First-principles data

Within DFT-HSE06, Cu2F8KSn (P-1, #2) is found to have a calculated band gap of 0.43 eV.
ordered Hf0.5Zr0.25Ti0.25N (Pmmm, #47) was studied in PET-OMat-S (machine-learned potential), where its bulk modulus equals 250 GPa.
Arsenic replacing silicon in non-crystalline Si–O (33.3 at.% Si and 66.7 at.% O) was studied in DFT-HSE06 (remark: this method failed its lab check; a learned potential made the glass; HSE06 spreads holes too much in silica), where its standard deviation over sites of the transition level above valence band (+1/0) equals 0.28 eV, its standard deviation over sites of the transition level above valence band (0/-1) equals 0.06 eV and its standard deviation over sites of the transition level above valence band (+1/-1) equals 0.13 eV.
Within DFT-r2SCAN, aluminium (R-3m, #166) is found to have an elastic constant (C11) of 148 GPa, an elastic constant (C12) of 66.1 GPa, an elastic constant (C13) of 59.3 GPa, an elastic constant (C33) of 146 GPa, an elastic constant (C44) of 25.1 GPa and an elastic constant (C14) of 1.2 GPa.
Within DFT-r2SCAN, Ga3Ir4Ti (Pmma, #51) is found to have a unscreened plasma energy of free electrons of 3.12 eV, a least unscreened plasma energy over polarisations of 1.42 eV, a lowest plasmon of 19.81 eV, a sunlight absorbed by an opaque piece of 47 %, a daylight through a 10 nm film of 25 % and a width of hyperbolic range of 0.00 eV.
Within r2SCAN + spin-orbit coupling, electrons in K3AuGe4 (Pmmn) (remark: The undoped crystal's own electrons and holes change the coefficient by 10 μV/K or more up to 10¹⁹ per cm³ at 900 K, and the second set's often at heavier doping and lower temperature too. Those values hang on the gap, and on giving electrons and holes the same relaxation time. r2SCAN usually makes a gap too narrow. HSE06 gives these bands a gap of 1.13 eV) is found to have a highest power factor over relaxation time (300 K) of 10 ×10¹⁰ W/(m K² s), a highest power factor over relaxation time (600 K) of 26 ×10¹⁰ W/(m K² s) and a highest power factor over relaxation time (900 K) of 39 ×10¹⁰ W/(m K² s).
Within DFT-HSE06, a tellurium-site vacancy in SeTe2Zn3 (Cc, #9) (site 4a at 0.39 0.25 0.64) (remark: further charges may be stable) is found to have a transition level above valence band (+2/0) of 1.01 eV and a transition level below conduction band (+2/0) of 1.21 eV.
BiMn2O3ScSr (I4mm, #107) was studied in DFT-r2SCAN, where its bulk modulus equals 81 GPa.
Sr2Ir5Ga4 (Fmmm) was studied in DFT-r2SCAN, where its shear modulus equals 54.7 GPa, its Young's modulus equals 144 GPa, its Poisson ratio equals 0.31, its density equals 11.3 g/cm³, its hydrostatic bulk modulus equals 125 GPa and its universal anisotropy index equals 0.31.
C3H9Br3P2 (P21/c) was studied in r2SCAN+rVV10, where its shear modulus equals 5.5 GPa, its Young's modulus equals 14.2 GPa, its Poisson ratio equals 0.30, its density equals 2.50 g/cm³, its hydrostatic bulk modulus equals 11.4 GPa and its universal anisotropy index equals 2.5.
Within HSE06 + spin-orbit coupling, free carriers (electrons) in chalcopyrite GaSb0.5As0.5 is found to have a Seebeck coefficient at 300 K (doping 1e+18 per cm³) of -145 μV/K, a Seebeck coefficient at 300 K (doping 1e+19 per cm³) of -114 μV/K and a Seebeck coefficient at 300 K (doping 1e+20 per cm³) of -81 μV/K.
Within rVV10, ordered WSe0.25Te1.75 (Cm, #8) (-1.6% uniaxial strain along [001]) is found to have a lowest optical phonon at the zone centre (negative if imaginary) of 20.46 cm⁻¹.
BeSe6Zn5 (P3m1, #156) was studied in PET-MAD-S 1.6 (machine-learned potential), where its lowest optical phonon at the zone centre (negative if imaginary) equals 34.93 cm⁻¹.
A (100)-oriented surface of GaMn3 (I4/mmm, #139) was studied in DFT-r2SCAN, where its surface energy equals 1.61 J/m².
Within r2SCAN shifted to the HSE06 gap, Na2Zn3(SeO3)4 (C2/c) is found to have an onset of direct absorption at 1 per μm of 5.26 eV, a calculated onset above band gap of 0.15 eV, an onset of direct absorption at 10 per μm of 5.32 eV, a direct absorption at 589 nm of 0.00 per μm and an efficiency of an ideal solar cell 0.5 μm thick by direct absorption of 0.0 %.
MnO8Se2 (C2/m, #12) was studied in r2SCAN+rVV10, where its mean Bader basin volume (Mn) equals 7.0 Å³, its mean Bader basin volume (Se) equals 8.7 Å³ and its mean Bader basin volume (O) equals 15.3 Å³.
BeBr8Fe2 (P1, #1) was studied in r2SCAN+U+rVV10, where its hole mass (at 24° from [10−1]) equals 3.3 m_e, its hole mass (at 8° from [111]) equals 6.6 m_e and its hole mass (at 17° from [1−11]) equals 11 m_e.
CuLa2LiO2S2 (P-4m2, #115) was studied in DFT (LDA), where its calculated smallest direct gap equals 2.022 eV.
TlCu2PdCl8 (P-1) was studied in r2SCAN+rVV10, where its energy above hull equals 96 meV/atom, its cohesive energy equals 2.89 eV/atom, its density equals 4.20 g/cm³ and its formation energy with spin-orbit coupling equals -0.756 eV/atom.
Within DFT-r2SCAN, Ag7In2Sn2 (C2/m) is found to have a mean Bader charge (Ag) of -0.15 e, a mean Bader charge (In) of 0.37 e and a mean Bader charge (Sn) of 0.17 e.
Within HSE06 + spin-orbit coupling, free carriers (electrons) in Nb2O9Sr4 (P63/m, #176) is found to have a Seebeck coefficient at 300 K (doping 1e+18 per cm³) of -582 μV/K, a Seebeck coefficient at 300 K (doping 1e+19 per cm³) of -385 μV/K, a Seebeck coefficient at 300 K (doping 1e+20 per cm³) of -203 μV/K and a Seebeck coefficient at 300 K (doping 1e+21 per cm³) of -92 μV/K.
Within r2SCAN with HSE06 band edges, In on Zn's site in Ag2ZnIn2S5 (Cm) is found to have a transition level above valence band (+1/0) of 1.22 eV and a transition level below conduction band (+1/0) of 0.02 eV.
Ge2Si (I-4m2, #119) (+1.5% shear strain between [001] and [110]) was studied in DFT-r2SCAN, where its mean distance to the nearest neighbour equals 2.405 Å, its shortest distance from Si to its first shell of neighbours equals 2.398 Å and its longest distance from Si to its first shell of neighbours equals 2.415 Å.
Within DFT-r2SCAN, Ac4FeOS6 (Cm, #8) is found to have a mean Bader basin volume (Fe) of 13.5 Å³, a mean Bader basin volume (Ac) of 23.7 Å³, a mean Bader basin volume (O) of 14.3 Å³ and a mean Bader basin volume (S) of 29.5 Å³.
A (100)-oriented surface of AsCsRbTe3Tl (P213, #198) was studied in r2SCAN+rVV10, where its surface ionization energy equals 4.21 eV.
Within DFT-r2SCAN, a (212)-oriented surface of GeHg7Mg8S32Zn16 (P-42m, #111) (remark: may be polar) is found to have a surface energy of 0.61 J/m².
Within DFT-r2SCAN, BFe2Si2Y (P4/mmm, #123) is found to have a bulk modulus of 147 GPa.
Within DFT-r2SCAN, Hf5BN3 (P3m1) is found to have a net moment of 0.00 μB per atom.
Ba6I3PSe2 (C2/m, #12) was studied in r2SCAN+rVV10, where its mean Bader basin volume (Ba) equals 30.1 Å³, its mean Bader basin volume (P) equals 43.5 Å³, its mean Bader basin volume (Se) equals 42.9 Å³ and its mean Bader basin volume (I) equals 52.0 Å³.
Within r2SCAN+rVV10, C13H10FNO (P-1, #2) is found to have an electrons per atom (filled shells, C 2p) of 2.8, a band centre from the valence band top (filled shells, C 2p) of -4.85 eV, an electrons per atom (filled shells, H 1s) of 0.7, a band centre from the valence band top (filled shells, H 1s) of -6.01 eV, an electrons per atom (filled shells, O 2p) of 4.7 and a band centre from the valence band top (filled shells, O 2p) of -3.12 eV.
Within HISS, ordered In0.4Ga0.2Al0.4P (R3m, #160) is found to have a calculated smallest direct gap of 2.432 eV and a hole mass (harmonic mean over directions) of 0.299 m_e.
ClFO6Sc2Te2 (Pm, #6) was studied in HSE06+BSE, where its binding energy of the lowest direct exciton equals 0.973 eV, its energy of the lowest bright exciton equals 3.759 eV and its refractive index at 589 nm with excitons equals 2.085.